r2SCAN gives MnB4 (Pnnm) an E$_{form}$ of the lowest-energy stoichiometric antisite pair of 5.06 eV.
r2SCAN gives Fe$_{6}$Ga$_{2}$B (P$\bar{6}$2m) an E$_{form}$ of the lowest-energy stoichiometric antisite pair of 1.36 eV.
r2SCAN predicts that Y3Cu5 (Cmcm) (elements: metals) (remark: another defect is cheaper) has an E$_{form}$ of the lowest-energy stoichiometric antisite pair of 2.46 eV.
r2SCAN predicts that spinel MnSc$_{2}$Se$_{4}$ has an E$_{form}$ of the lowest-energy stoichiometric antisite pair of 1.06 eV.
r2SCAN predicts that HfNi$_{2}$Cd$_{3}$ (Fd$\bar{3}$m) (elements: metals) has an E$_{form}$ of the lowest-energy stoichiometric antisite pair of 1.16 eV.
r2SCAN+rVV10 gives La$_{3}$BiO (Pm$\bar{3}$m) an E$_{form}$ of the lowest-energy stoichiometric antisite pair of 2.14 eV.
r2SCAN predicts that Pr$_{2}$PtS$_{5}$ (Pbam) (elements: metals) has an E$_{form}$ of the lowest-energy stoichiometric antisite pair of 3.66 eV.
r2SCAN+rVV10 gives NdCuTe2 (P21/c) (elements: metals) an E$_{form}$ of the lowest-energy stoichiometric antisite pair of 2.35 eV.
r2SCAN predicts that PrCu2Si2 (I4/mmm) has an E$_{form}$ of the lowest-energy stoichiometric antisite pair of 1.48 eV.
r2SCAN gives LaBi$_{3}$Te$_{6}$ (C2/m) (elements: metals) an E$_{form}$ of the lowest-energy stoichiometric antisite pair of -0.09 eV.
r2SCAN gives BaBi$_{4}$Ti$_{4}$O$_{15}$ (Cc) an E$_{form}$ of the lowest-energy stoichiometric antisite pair of -1.22 eV.